Within DFT (r2SCAN), the barium indium phosphide BaIn$_2$P$_2$ in No. 11 is found to have a ρ of 5.13 g/cm^3, a decomposition energy (negative if stable) of -17 meV atom⁻¹ and a cohesive energy of 3.49 eV/atom.
Within DFT (PBEsol), TiSiC$_2$ in No. 156 is found to have a hole effective mass (harmonic mean over directions) of 0.335 m₀, an isotropic shear modulus μ (Hill approximation) of 77.90 GPa, a Young's modulus E in the Hill approximation of 204.2 GPa, a C11 of 345.9 GPa and a C12 of 131.2 GPa.
TaTi$_2$O$_6$Br in No. 63 was studied in hybrid DFT (HSE06), where its computed smallest direct band-gap energy E$_g$,dir equals 2.05 eV.
intermetallic Ca$_6$Ni$_7$ in No. 166 was studied in DFT (r2SCAN), where its computed energy gap equals 0.0 eV.
Within the Bethe-Salpeter equation (on r2SCAN's bands), K$_2$GeCl$_6$ in No. 164 is found to have a BSE binding energy of the lowest singlet exciton of 1.293 eV, an energy of the first bright exciton relative to the lowest singlet exciton of 597 meV and an exciton singlet–triplet splitting of 230.1 meV.
the barium copper oxide Ba$_4$CuO$_6$ in No. 139 was studied in DFT (r2SCAN), where its formation energy equals -2.2 eV/atom.
RaPoO$_3$ in No. 221 was studied in r2SCAN with spin-orbit coupling, where its r²SCAN bandgap E$_g$ with SOC equals 0.77 eV.
Within r2SCAN+rVV10, the magnesium manganese oxide Mg$_3$MnO$_4$ in No. 221 is found to have a computed smallest direct band-gap energy E$_g$,dir of 2.38 eV.
the actinium bromide AcBr$_3$ in No. 176 was studied in DFT (r2SCAN), where its ρ equals 5.66 g/cm^3, its decomposition energy (negative if stable) equals -429 meV atom⁻¹ and its cohesive energy equals 4.28 eV/atom. In experiments on AcBr3 (P63/m), the density is 5.85 g/cm³ (printed as specific gravity).
LiCrN2 in I-42d was studied in hybrid DFT (HSE06), where its computed smallest direct band-gap energy E$_g$,dir equals 0.63 eV.
Within PBEsol, at 300 K with vibrations, TaW in Pm-3m is found to have a finite-temperature volume V at 300 K (DFT-PBEsol, vibrations included) of 16.59 Å³/atom.
Within vdW-DF3-opt2, the cesium silver chloride Cs$_2$Ag$_6$Cl in No. 147 (non-spin-polarized) is found to have an atomic volume of 30 Å³/atom.